First-principles data

Crystal  Symmetry  System  Method  Modulus of elasticity in shear [GPa]  Young's modulus [GPa]  measured
Sc4Ru7Ge2As4  Fmm2  -  DFT-r2SCAN  107  268  -
BaVO3  Pm-3m  -  DFT-r2SCAN  109  273  -
HfVMo  Imma  -  DFT-PBE  52  143  -
RhPtAg2Cd4  P4/mmm  -  r2SCAN+rVV10  31  86  -
La2CuInSe3S2  Cmc21  -  r2SCAN+rVV10  34.6  90.5  -
HfFe2Si2  Pbcm  nonmagnetic calculation  DFT-PBE  102  263  -
Tl2HgBr4  P21  -  r2SCAN+rVV10  5  14  -
NiHf2N2  I4/mmm  -  DFT-r2SCAN  151.7  381  -
tau-manganese aluminum  P4/mmm  -  DFT-r2SCAN  82  191  -
Li5Sn  Cmcm  -  DFT-r2SCAN  20  48  -
Ti3SnV2S4  P-6m2  -  DFT-PBE  74  183  -
RbS  P-62m  -  r2SCAN+rVV10  8  22  -
VRhPd2  P4/mmm  -  DFT-r2SCAN  97  251  -
osbornite (titanium nitride)  -  -  DFT-r2SCAN  202  495  shear modulus = 173 GPa (Brillouin scattering), Young's modulus = 440 GPa
SrMg2As2  P-3m1  nonmagnetic calculation  DFT-r2SCAN  40  95  -
Sc3Ni3AlSi2  P-62m  -  DFT-r2SCAN  76  190  -
YbPdAl2  Cmcm  nonmagnetic calculation  DFT-r2SCAN  38  98  -
K3BaBiTe  P-6m2  -  r2SCAN+rVV10  10.6  27.2  -
Mg2PN3  Cmc21  -  DFT-r2SCAN  94  237  -
Heusler Fe2VGa  -  -  DFT-r2SCAN  97  242  -
Fe3NiSi4  R3  nonmagnetic calculation  DFT-r2SCAN  112  290  -
NaPdPtZn3  P-6m2  -  DFT-r2SCAN  40  105  -
Nd2MgSiO6  P21/c  -  DFT-PBE  91  227  -
LaEuON  P4/mmm  -  DFT-r2SCAN  71  177  -
Re2B3  R3m  -  DFT-r2SCAN  273  652  -
ScThTe2  P63/mmc  -  DFT-r2SCAN  35.9  93  -
Ba2MgF6  I4/mmm  -  DFT-r2SCAN  37  94  -
PtGa  P213  -  DFT-PBE  54.3  147  -
Hf2VW3  R-3m  -  DFT-PBE  81.3  216  -
thallium(I) chloride  Pnma  -  r2SCAN+rVV10  8  21  TlCl (Pm-3m): shear modulus = 9.2 GPa, Young's modulus = 24 GPa
BeB2O4  Pc  -  DFT-r2SCAN  167  396  -
PbGeTeO6  P312  -  DFT-r2SCAN  53  138  -